orthorhombic VMo3P2 (Immm); r2SCAN; cell volume per atom: 14 A^3/atom